Computed values

DFT (r2SCAN) gives CdPd$_{2}$ (space group C2/m, #12) a cell volume (Z = 4) of 194.9 Å³ and a volume per atom of 16.24 Å³. AM05 predicts that GeIn$_{2}$Li$_{2}$Se$_{6}$ (space group Cc, #9) has a volume of the conventional unit cell of 1157 Å³, a number of atoms in the cell of 44 and a volume per atom of 26.30 Å³.